DFT results

According to HSE06 hybrid DFT, elpasolite AlKCs2F6 has a volume of the unit cell of 715.6 Å³ and a number of atoms in the cell of 40. At the DFT (PBEsol) level, TaReS2Te2 (Imm2) shows a volume of the unit cell (Z = 4) of 533.3 Å³. According to DFT (PBEsol), Al4GaAs5 (R3m) has a volume of the unit cell (hexagonal axes) of 686.3 Å³, a number of formula units Z of 3 and a volume per atom of 22.88 Å³. According to rev-vdW-DF2, GeBi2Sb2Te7 (P-3m1) has a volume of the unit cell of 389.6 Å³ and a number of atoms in the cell of 12. According to r2SCAN meta-GGA, TiPdSi2 (Pmmm) has a volume of the unit cell (4 atoms) of 56.22 Å³. At the SG4 level, ZnZr2Mg (P4/mmm) shows a volume of the unit cell of 77.68 Å³ and a number of formula units Z of 1. At the DFT (PBEsol) level, Zn3Pt2Y (Cmmm) shows a volume of the unit cell (12 atoms) of 200.4 Å³ and a volume per atom of 16.70 Å³. According to DFT-LDA, Sc3AlN4 (C2/m) has a volume of the unit cell of 163.6 Å³ and a number of atoms in the cell of 16. At the SevenNet-0 (machine-learned potential) level, B19 IrMo (Pmma) shows a volume of the unit cell of 60.15 Å³ and a number of atoms in the cell of 4. According to vdW-DF-cx, trigonal strontium digermanide has a volume of the unit cell of 74.55 Å³, a number of atoms in the cell of 3 and a volume per atom of 24.85 Å³. According to r2SCAN+SOC, Sc3Ga (P63/mmc) has a volume of the unit cell of 168.0 Å³, a number of formula units Z of 2 and a volume per atom of 21.01 Å³. According to PET-OMAD-S (machine-learned potential), antiperovskite MgCNi3 has a volume of the unit cell (5 atoms) of 53.66 Å³ and a volume per atom of 10.73 Å³. According to DFT (PBEsol), ε-tantalum nitride (P-62m) has a volume of the unit cell of 67.44 Å³ and a number of atoms in the cell of 6. According to DFT-LDA, InPd (P6/mmm) has a volume of the unit cell (6 atoms) of 115.8 Å³. At the DFT (PBEsol) level, GaCdLa (P-6m2) shows a volume of the unit cell (3 atoms) of 73.04 Å³. At the r2SCAN meta-GGA level, lithium indium diphosphate (P2_1) shows a volume of the unit cell (Z = 2) of 277.9 Å³. At the DFT (PBEsol) level, wurtzite mercury selenide (remark: doubtful) shows a volume of the unit cell (4 atoms) of 116.2 Å³ and a volume per atom of 29.05 Å³. According to SevenNet-0 (machine-learned potential), SnLaAg (P6_3/mmc) has a volume of the unit cell (6 atoms) of 164.6 Å³ and a volume per atom of 27.43 Å³. According to PET-OMat-S (machine-learned potential), In12P6As3Bi2Sb (P1) has a volume of the unit cell of 723.4 Å³ and a number of formula units Z of 1. At the DFT (PBEsol) level, AgGa2AsSe2 (I-4m2) shows a volume of the unit cell (12 atoms) of 286.0 Å³. According to GAM, Ba4SnGeBi4 (Cm) has a volume of the unit cell of 847.4 Å³ and a number of formula units Z of 2. According to r2SCAN meta-GGA, Zn5SSe4 (I-4) has a volume of the unit cell of 441.2 Å³ and a number of formula units Z of 2. At the PET-OMAD-S (machine-learned potential) level, Al2Cu2PtRu (Fmm2) shows a volume of the unit cell of 329.8 Å³ and a number of formula units Z of 4. At the SevenNet-l3i5 (machine-learned potential) level, CoOs4Hf5 (P4/mmm) shows a volume of the unit cell (10 atoms) of 170.3 Å³ and a volume per atom of 17.03 Å³.